Within DFT-PBEsol, Ti2VC3 [I4/mmm] is found to have a B0 of 285 GPa.
Within PET-OMAD-S (machine-learned potential), LaCdGe [P63mc] is found to have a B0 of 63 GPa.